orthorhombic AuHS (space group Aem2), nanosheet, 1 layer; HSE06+D3; height between the outermost atoms 4.013 Å; lattice constant a 6.391 Å; lattice constant b 6.450 Å